First-principles data

interface of AlP0.4375As0.5625 with Al0.625Ga0.375As0.9375P0.0625 grown on GaAs(001); HSE06 + SOC; conduction band offset (Al0.625Ga0.375As0.9375P0.0625 relative to AlP0.4375As0.5625) 0.393 eV; valence band offset (AlP0.4375As0.5625 relative to Al0.625Ga0.375As0.9375P0.0625) -0.344 eV; calculated band gap E_g of AlP0.4375As0.5625 1.91 eV; calculated band gap E_g of Al0.625Ga0.375As0.9375P0.0625 1.96 eV